Calculated properties

r²SCAN predicts that nickel ruthenium sulfide (Ni8RuS8) in Fm-3m has a mean Bader atomic volume of nickel of 10.9 Å^3, a mean Bader atomic volume of ruthenium of 14.5 Å^3 and a mean Bader atomic volume of sulfur of 18.0 Å^3.

r2SCAN+rVV10 gives C12H16N2O4 in P-1 a mean Bader atomic volume of carbon of 8.7 Å^3, a mean Bader atomic volume of hydrogen of 6.2 Å^3, a mean Bader atomic volume of oxygen of 15.0 Å^3 and a mean Bader atomic volume of nitrogen of 10.4 Å^3.

r²SCAN predicts that calcium platinum zinc germanide (CaPtZn2Ge) in Imm2 has a mean Bader atomic volume of calcium of 13.9 Å^3, a mean Bader atomic volume of platinum of 25.1 Å^3, a mean Bader atomic volume of zinc of 16.1 Å^3 and a mean Bader atomic volume of germanium of 20.8 Å^3.

r2SCAN+rVV10 predicts that C4H3AgN2O in P21/c has a mean Bader atomic volume of silver of 20.7 Å^3, a mean Bader atomic volume of carbon of 8.0 Å^3, a mean Bader atomic volume of oxygen of 15.0 Å^3, a mean Bader atomic volume of nitrogen of 12.7 Å^3 and a mean Bader atomic volume of hydrogen of 4.8 Å^3.

r²SCAN gives BaGdF5 in C2/c a mean Bader atomic volume of barium of 23.2 Å^3, a mean Bader atomic volume of gadolinium of 13.6 Å^3 and a mean Bader atomic volume of fluorine of 14.2 Å^3.

r²SCAN predicts that the Y-Sc-Pd compound YSc2Pd9 in P4/mmm has a mean Bader atomic volume of yttrium of 13.1 Å^3, a mean Bader atomic volume of scandium of 9.9 Å^3 and a mean Bader atomic volume of palladium of 17.9 Å^3.

r2SCAN+rVV10 predicts that yttrium scandium antimonide (Y2Sc3Sb2) in C2/m has a mean Bader atomic volume of yttrium of 20.7 Å^3, a mean Bader atomic volume of scandium of 20.1 Å^3 and a mean Bader atomic volume of antimony of 40.2 Å^3.

r²SCAN gives the Rh-Pt compound Rh3Pt in C2/m a mean Bader atomic volume of rhodium of 13.6 Å^3 and a mean Bader atomic volume of platinum of 15.5 Å^3.

r²SCAN gives Li2MgGeO4 in Pmn21 a mean Bader atomic volume of lithium of 3.0 Å^3, a mean Bader atomic volume of magnesium of 5.1 Å^3, a mean Bader atomic volume of germanium of 7.8 Å^3 and a mean Bader atomic volume of oxygen of 16.7 Å^3.

r²SCAN predicts that the Ag-Ga compound AgGa7 in Fm-3m has a mean Bader atomic volume of silver of 18.7 Å^3 and a mean Bader atomic volume of gallium of 17.4 Å^3.

r²SCAN predicts that NaAlSi3O8 in Pc has a mean Bader atomic volume of sodium of 9.5 Å^3, a mean Bader atomic volume of aluminum of 3.5 Å^3, a mean Bader atomic volume of silicon of 2.8 Å^3 and a mean Bader atomic volume of oxygen of 18.6 Å^3.

r²SCAN predicts that the Fe-Cu-Al compound FeCu2Al3 in Cmmm has a mean Bader atomic volume of iron of 19.5 Å^3, a mean Bader atomic volume of copper of 17.3 Å^3 and a mean Bader atomic volume of aluminum of 7.2 Å^3.

r²SCAN predicts that sodium strontium europium fluoride (Na2SrEuF8) in I-4m2 has a mean Bader atomic volume of sodium of 8.3 Å^3, a mean Bader atomic volume of strontium of 15.8 Å^3, a mean Bader atomic volume of europium of 13.4 Å^3 and a mean Bader atomic volume of fluorine of 15.2 Å^3.

r²SCAN predicts that Ti2Co5ZnB2 in P4/mbm has a mean Bader atomic volume of titanium of 9.1 Å^3, a mean Bader atomic volume of cobalt of 11.8 Å^3, a mean Bader atomic volume of zinc of 11.6 Å^3 and a mean Bader atomic volume of boron of 7.8 Å^3.

r²SCAN predicts that HfTa(PO4)3 in R3c has a mean Bader atomic volume of hafnium of 9.8 Å^3, a mean Bader atomic volume of tantalum of 9.0 Å^3, a mean Bader atomic volume of phosphorus of 2.7 Å^3 and a mean Bader atomic volume of oxygen of 16.7 Å^3.

r²SCAN gives La2Ni4GeAs3 in P-4m2 a mean Bader atomic volume of lanthanum of 20.3 Å^3, a mean Bader atomic volume of nickel of 13.4 Å^3, a mean Bader atomic volume of germanium of 16.9 Å^3 and a mean Bader atomic volume of arsenic of 19.5 Å^3.

r²SCAN gives the Au-Sn compound AuSn3 in I-42m a mean Bader atomic volume of gold of 24.9 Å^3 and a mean Bader atomic volume of tin of 24.9 Å^3.

r2SCAN+U predicts that LiCrV(PO4)2F2 in P1 has a mean Bader atomic volume of lithium of 3.1 Å^3, a mean Bader atomic volume of chromium of 7.6 Å^3, a mean Bader atomic volume of vanadium of 6.8 Å^3, a mean Bader atomic volume of phosphorus of 2.8 Å^3, a mean Bader atomic volume of oxygen of 15.0 Å^3 and a mean Bader atomic volume of fluorine of 12.8 Å^3.

r²SCAN predicts that titanium nickel germanide (TiNi15Ge4) in P4/mmm has a mean Bader atomic volume of titanium of 8.7 Å^3, a mean Bader atomic volume of nickel of 10.9 Å^3 and a mean Bader atomic volume of germanium of 12.4 Å^3.

r2SCAN+rVV10 predicts that lanthanum bismuth telluride (La4BiTe7) in P-4m2 has a mean Bader atomic volume of lanthanum of 22.8 Å^3, a mean Bader atomic volume of bismuth of 32.6 Å^3 and a mean Bader atomic volume of tellurium of 37.2 Å^3.

r²SCAN predicts that rubidium americium tantalum oxide (Rb2AmTa2O7) in I4/mmm has a mean Bader atomic volume of rubidium of 24.3 Å^3, a mean Bader atomic volume of americium of 18.7 Å^3, a mean Bader atomic volume of tantalum of 9.1 Å^3 and a mean Bader atomic volume of oxygen of 13.6 Å^3.

r²SCAN gives Mg3In2Sn in Cmmm a mean Bader atomic volume of magnesium of 8.1 Å^3, a mean Bader atomic volume of indium of 37.1 Å^3 and a mean Bader atomic volume of tin of 41.4 Å^3.

r²SCAN predicts that NbMoCo in Fddd has a mean Bader atomic volume of niobium of 14.6 Å^3, a mean Bader atomic volume of molybdenum of 16.3 Å^3 and a mean Bader atomic volume of cobalt of 12.9 Å^3.

r²SCAN predicts that scandium manganese germanide (ScMnGe) in Pnma has a mean Bader atomic volume of scandium of 11.7 Å^3, a mean Bader atomic volume of manganese of 15.6 Å^3 and a mean Bader atomic volume of germanium of 25.0 Å^3.

r2SCAN+U predicts that Cs2KU2Si4O14 in P2/m has a mean Bader atomic volume of cesium of 36.7 Å^3, a mean Bader atomic volume of potassium of 18.2 Å^3, a mean Bader atomic volume of uranium of 16.5 Å^3, a mean Bader atomic volume of silicon of 2.8 Å^3 and a mean Bader atomic volume of oxygen of 17.4 Å^3.

r²SCAN gives the Co-Zn compound Co5Zn in C2/m a mean Bader atomic volume of cobalt of 11.2 Å^3 and a mean Bader atomic volume of zinc of 11.3 Å^3.

r²SCAN predicts that Ca2ZrTiGe2O10 in P-1 has a mean Bader atomic volume of calcium of 12.2 Å^3, a mean Bader atomic volume of zirconium of 9.9 Å^3, a mean Bader atomic volume of titanium of 6.9 Å^3, a mean Bader atomic volume of germanium of 7.8 Å^3 and a mean Bader atomic volume of oxygen of 14.6 Å^3.

r2SCAN+rVV10 predicts that C10H12I2N2 in P-1 has a mean Bader atomic volume of carbon of 10.5 Å^3, a mean Bader atomic volume of hydrogen of 4.9 Å^3, a mean Bader atomic volume of nitrogen of 12.4 Å^3 and a mean Bader atomic volume of iodine of 52.9 Å^3.

r2SCAN+rVV10 gives Ba3SiSe5 in Pnma a mean Bader atomic volume of barium of 27.4 Å^3, a mean Bader atomic volume of silicon of 7.4 Å^3 and a mean Bader atomic volume of selenium of 36.4 Å^3.

r²SCAN gives ZnSO4 in F-43m a mean Bader atomic volume of zinc of 10.8 Å^3, a mean Bader atomic volume of sulfur of 3.3 Å^3 and a mean Bader atomic volume of oxygen of 17.4 Å^3.

r²SCAN predicts that LaAg4Au in F-43m has a mean Bader atomic volume of lanthanum of 21.3 Å^3, a mean Bader atomic volume of silver of 18.6 Å^3 and a mean Bader atomic volume of gold of 25.8 Å^3.

r²SCAN gives Zr3ZnAl3 in C2/m a mean Bader atomic volume of zirconium of 17.5 Å^3, a mean Bader atomic volume of zinc of 21.7 Å^3 and a mean Bader atomic volume of aluminum of 19.2 Å^3.